smithsonite (zinc(II) carbonate) (R-3c), Zn_{i} center | HSE06 hybrid DFT (remark: further charges may be stable) | (+2/+1) level relative to the valence band maximum 3.29 eV | (+2/+1) level's depth below the conduction band minimum 2.54 eV | (+1/0) level relative to the valence band maximum 3.83 eV | (+1/0) level's depth below the conduction band minimum 1.99 eV
alpha-cristobalite germanium oxide (P4_12_12), O_{i} center | DD-RSH-CAM | (-1/-2) level relative to the valence band maximum 5.73 eV | (-1/-2) level's depth below the conduction band minimum 2.46 eV
Ba2AlNbO6 (Fm-3m), Ti on Nb's site | HSE06 hybrid DFT | (+1/-1) level relative to the valence band maximum 0.66 eV | (+1/-1) level's depth below the conduction band minimum 3.83 eV
LiMg2RuH7 (P63/mmc), interstitial Ru | DD-RSH-CAM | (+4/+2) level relative to the valence band maximum 2.64 eV | (+4/+2) level's depth below the conduction band minimum 3.41 eV | (+2/+1) level relative to the valence band maximum 3.58 eV | (+2/+1) level's depth below the conduction band minimum 2.47 eV | (+1/0) level relative to the valence band maximum 4.26 eV | (+1/0) level's depth below the conduction band minimum 1.79 eV
Mg2BrCl3 (R-3m), Al on Mg's site, site 9e at 0.5 0 0 | r2SCAN+rVV10 with HSE06 band edges | (+1/0) level relative to the valence band maximum 4.89 eV | (+1/0) level's depth below the conduction band minimum 1.63 eV | (0/-1) level relative to the valence band maximum 5.01 eV | (0/-1) level's depth below the conduction band minimum 1.51 eV
ordered Ge0.4375Si0.5625 (Pm), V_{Si} center, Wyckoff site 1a, x = 0.13, y = 0, z = 0.12 | r2SCAN with HSE06 band edges | (-1/-2) level relative to the valence band maximum 0.78 eV | (-1/-2) level's depth below the conduction band minimum 0.21 eV
2H-tungsten(IV) selenide, As_{W} center | HSE06 hybrid DFT (remark: further charges may be stable) | (0/-1) level relative to the valence band maximum 0.56 eV | (0/-1) level's depth below the conduction band minimum 0.96 eV
Zn2MoO4(TeO3) (P21), interstitial O | r2SCAN with HSE06 band edges (remark: further charges may be stable) | (+2/0) level relative to the valence band maximum 0.99 eV | (+2/0) level's depth below the conduction band minimum 3.81 eV | (0/-2) level relative to the valence band maximum 2.71 eV | (0/-2) level's depth below the conduction band minimum 2.09 eV
Al17O21N3 (P1), C_{N} center, Wyckoff site 1a, x = 0.48, y = 0.24, z = 0.51 | HSE06 hybrid DFT | (+3/+2) level relative to the valence band maximum 0.25 eV | (+3/+2) level's depth below the conduction band minimum 5.62 eV | (+2/+1) level relative to the valence band maximum 1.17 eV | (+2/+1) level's depth below the conduction band minimum 4.70 eV | (+1/0) level relative to the valence band maximum 1.46 eV | (+1/0) level's depth below the conduction band minimum 4.41 eV
chalcopyrite MgSnAs2 (I-42d), Sn vacancy | r2SCAN+rVV10 with HSE06 band edges (remark: further charges may be stable) | (+2/+1) level relative to the valence band maximum 0.14 eV | (+2/+1) level's depth below the conduction band minimum 1.15 eV | (+1/0) level relative to the valence band maximum 0.30 eV | (+1/0) level's depth below the conduction band minimum 1.00 eV
hexagonal La2O3 (P-3m1), Hf on La's site next to Si on La's site | HSE06 hybrid DFT (remark: the host may rearrange around Hf_La–Si_La(0); Hf_La–Si_La(-2) has rearranged away from the named sites; the host may rearrange around Hf_La–Si_La(-2)) | (0/-2) level relative to the valence band maximum 4.84 eV | (0/-2) level's depth below the conduction band minimum 0.46 eV
Ca2AgBiS4 (Fmm2), Ca_{Ag} center | r2SCAN with HSE06 band edges | (+1/0) level relative to the valence band maximum 1.31 eV | (+1/0) level's depth below the conduction band minimum 0.00 eV